{"compound": "SnMgBa6O2", "space_group": "Fm-3m", "method": "r²SCAN+rVV10", "crystal density [g cm⁻³]": 5.00, "energy relative to competing phases [meV per atom]": 49, "cohesive energy [eV atom⁻¹]": 3.83, "D(EF) [per eV per atom]": 0.30}
{"compound": "Rb2Au3Sb", "space_group": "R3m", "method": "GGA-PBE", "crystal density [g cm⁻³]": 6.98, "energy relative to competing phases [meV per atom]": 51, "cohesive energy [eV atom⁻¹]": 2.57}